First-principles data

* Y2MnS4 (Cmc2_1, orthorhombic): r2SCAN+rVV10 largest atomic magnetic moment 4.32 Bohr magnetons, magnetization 0.00 T, energy advantage of parallel spin alignment over the best alternative arrangement -13 meV per magnetic atom
* MgZn4SeTe4 (Imm2, orthorhombic), +1.2% axial strain in the [001] direction: r2SCAN meta-GGA lattice constant a 4.289 angstrom, b 4.292 angstrom, cell length c 30.87 angstrom, ρ 5.115 g cm⁻³, mean NN distance 2.620 angstrom, smallest first-neighbour distance of zinc 2.521 angstrom
* Ni3Ta on amorphous SiO2: r2SCAN with HSE06 band edges (remark: a learned potential made the glass; doubtful) EF − Ev at the interface 4.91 eV
* KAlSiO4 (P31c, trigonal): r2SCAN meta-GGA (remark: without LO-TO splitting) highest Γ-point phonon frequency 1119 cm^-1
* SrPbMgH6 (P3m1, trigonal): HSE06 hybrid DFT onset energy of strong light absorption (abs. coeff. 10/μm) 3.626 eV, optical reflectivity at a wavelength of 589 nm 19.80 %, RI at 589 nm 2.603, extinction coefficient κ (λ = 589 nm) 0.000, RI at 193 nm 1.566, extinction coefficient κ (λ = 193 nm) 1.752
* Sc2TiCu (P4/mmm, tetragonal): r2SCAN meta-GGA lattice constant a 3.112 angstrom, cell length c 7.806 angstrom, ρ 4.421 g cm⁻³, mean NN distance 2.881 angstrom, smallest first-neighbour distance of scandium 2.817 angstrom, longest Sc–neighbour distance in the first coordination sphere 3.112 angstrom
* Y3AlO6 (Cmc2_1, orthorhombic), Zr_Y, crystallographic site 4a located at 0, 0.1, 0: DD-RSH-CAM (remark: further charges may be stable) donor level (+/0) above Ev 6.33 eV, donor ionization energy (+/0) 1.18 eV, transition level (0/2−) above Ev 6.92 eV, transition level (0/2−) below Ec 0.59 eV, triple acceptor level (2−/3−) above Ev 7.11 eV, triple acceptor level (2−/3−) below Ec 0.41 eV
* CsPb2F5 (I4/mmm, tetragonal): DFT (PBEsol) cell volume per atom 19 A^3/atom